* La3ONTe2 (Pnma): r²SCAN+rVV10 modulus of the nitrogen nuclear quadrupole coupling e²Qq/h 0.732 MHz, position of the highest-frequency peak in the nitrogen NQR spectrum 0.607 MHz
* La2Co2SnC (Immm): r2SCAN modulus of the cobalt nuclear quadrupole coupling e²Qq/h 15.8 MHz, position of the highest-frequency peak in the cobalt NQR spectrum 3.09 MHz, electric field gradient (EFG) Vzz at tin nuclei -11.5 ×10²¹ V/m², EFG asymmetry parameter η at the Sn site 0.08, electric field gradient (EFG) Vzz at carbon nuclei -3.42 ×10²¹ V/m², EFG asymmetry parameter η at the C site 0.11
* Mn2As3 (R-3c): r2SCAN modulus of the arsenic nuclear quadrupole coupling e²Qq/h 104 MHz, position of the highest-frequency peak in the arsenic NQR spectrum 53.2 MHz
* LiPb2MnO6 (R3): r2SCAN modulus of the manganese nuclear quadrupole coupling e²Qq/h 0.983 MHz, position of the highest-frequency peak in the manganese NQR spectrum 0.295 MHz
* Ba2HfO4 (Pbam): r2SCAN modulus of the hafnium nuclear quadrupole coupling e²Qq/h 2804 MHz, position of the highest-frequency peak in the hafnium NQR spectrum 548 MHz
* CsLiFe2Cl8 (C2/m): r²SCAN+U+rVV10 modulus of the lithium nuclear quadrupole coupling e²Qq/h 0.036 MHz, position of the highest-frequency peak in the lithium NQR spectrum 0.021 MHz, electric field gradient (EFG) Vzz at iron nuclei -1.44 ×10²¹ V/m², EFG asymmetry parameter η at the Fe site 0.45
* NaLiPdF5 (C2/c): r2SCAN modulus of the lithium nuclear quadrupole coupling e²Qq/h 0.058 MHz, position of the highest-frequency peak in the lithium NQR spectrum 0.029 MHz
* Pd6CuAl2 (P42/mnm): r2SCAN modulus of the aluminum nuclear quadrupole coupling e²Qq/h 1.89 MHz, position of the highest-frequency peak in the aluminum NQR spectrum 0.556 MHz
* KCaTaS4 (P21/m): r²SCAN+rVV10 modulus of the calcium nuclear quadrupole coupling e²Qq/h 1.95 MHz, position of the highest-frequency peak in the calcium NQR spectrum 0.409 MHz, electric field gradient (EFG) Vzz at tantalum nuclei -11.4 ×10²¹ V/m², EFG asymmetry parameter η at the Ta site 0.81, modulus of the tantalum nuclear quadrupole coupling e²Qq/h 876 MHz, position of the highest-frequency peak in the tantalum NQR spectrum 175 MHz
* Ti6TaIn (R-3m): r2SCAN modulus of the indium nuclear quadrupole coupling e²Qq/h 13.5 MHz, position of the highest-frequency peak in the indium NQR spectrum 2.25 MHz
* RbMnW2O8 (C2/m): r²SCAN+U modulus of the manganese nuclear quadrupole coupling e²Qq/h 38.4 MHz, position of the highest-frequency peak in the manganese NQR spectrum 11.5 MHz, electric field gradient (EFG) Vzz at tungsten nuclei -4.11 ×10²¹ V/m², EFG asymmetry parameter η at the W site 0.89
* Mg2CrRh9 (P4/mmm): r2SCAN modulus of the chromium nuclear quadrupole coupling e²Qq/h 2.73 MHz, position of the highest-frequency peak in the chromium NQR spectrum 1.37 MHz
* Ag3GaAl2 (Pmmn): r2SCAN modulus of the aluminum nuclear quadrupole coupling e²Qq/h 4.43 MHz, position of the highest-frequency peak in the aluminum NQR spectrum 1.30 MHz
* Sr2BiScO6 (P21/c): r2SCAN modulus of the bismuth nuclear quadrupole coupling e²Qq/h 26.0 MHz, position of the highest-frequency peak in the bismuth NQR spectrum 4.17 MHz, electric field gradient (EFG) Vzz at scandium nuclei 0.32 ×10²¹ V/m², EFG asymmetry parameter η at the Sc site 0.26, modulus of the scandium nuclear quadrupole coupling e²Qq/h 1.71 MHz, position of the highest-frequency peak in the scandium NQR spectrum 0.364 MHz
* SrIrGa (P-6m2): r2SCAN modulus of the gallium nuclear quadrupole coupling e²Qq/h 52.1 MHz, position of the highest-frequency peak in the gallium NQR spectrum 26.0 MHz
* Bi2NiRuO8 (Cmmm): r²SCAN+U modulus of the nickel nuclear quadrupole coupling e²Qq/h 23.3 MHz, position of the highest-frequency peak in the nickel NQR spectrum 11.7 MHz, electric field gradient (EFG) Vzz at ruthenium nuclei 9.84 ×10²¹ V/m², EFG asymmetry parameter η at the Ru site 0.68, modulus of the ruthenium nuclear quadrupole coupling e²Qq/h 109 MHz, position of the highest-frequency peak in the ruthenium NQR spectrum 30.5 MHz
* SrLa8Co2 (C2/m): r2SCAN modulus of the cobalt nuclear quadrupole coupling e²Qq/h 105 MHz, position of the highest-frequency peak in the cobalt NQR spectrum 22.6 MHz
* Cu2MnCr3O8 (R-3m): r²SCAN+U modulus of the manganese nuclear quadrupole coupling e²Qq/h 14.6 MHz, position of the highest-frequency peak in the manganese NQR spectrum 4.38 MHz, electric field gradient (EFG) Vzz at chromium nuclei -2.24 ×10²¹ V/m², EFG asymmetry parameter η at the Cr site 0.02, modulus of the chromium nuclear quadrupole coupling e²Qq/h 8.14 MHz, position of the highest-frequency peak in the chromium NQR spectrum 4.07 MHz